r2SCAN+rVV10, for the best-conducting or the mean polarisation predicts that YIn2Te (space group P4/mmm) has an energy of the lowest-lying plasmon mode for the most conducting or the mean polarization of 13.38 eV.